{"formula": "TiBiS2", "sg": "P2/c", "xc": "hybrid DFT (HSE06)", "calculated band gap Eg [eV]": 0.00}
{"formula": "LuSF", "sg": "R-3m", "case": "n-type carriers", "xc": "HSE06 + SOC", "maximum PF/τ at room temperature [×10¹⁰ W/(m K² s)]": 12, "maximum PF/τ at 600 K [×10¹⁰ W/(m K² s)]": 32, "maximum PF/τ at 900 K [×10¹⁰ W/(m K² s)]": 56}